Computed values

Crystal, Symmetry, Theory, Remark, Result
Rb6PuO6, R-3, r2SCAN+U, -, energy above hull 0.0 meV/atom; density 5.06 g/cm³
LaZn on β-Ga2O3(001), -, r2SCAN with HSE06 band edges, this method failed its lab check, hole barrier 4.21 eV
SrSe₂, "Pnma, no. 62", r2SCAN+rVV10, has imaginary modes, most imaginary phonon frequency -29 cm-1; highest phonon frequency 205 cm-1
GaZn₂BaSi, "I4mm, no. 107", DFT (r2SCAN), -, unscreened plasma energy of free electrons 4.53 eV; least unscreened plasma energy over polarisations 3.72 eV; lowest plasmon 12.09 eV; sunlight absorbed by an opaque piece 46 %; daylight through a 10 nm film 24 %; width of hyperbolic range 0.00 eV